DFT results

* As3POS5 in Cm: DFT-r2SCAN volume 27 Å³ per atom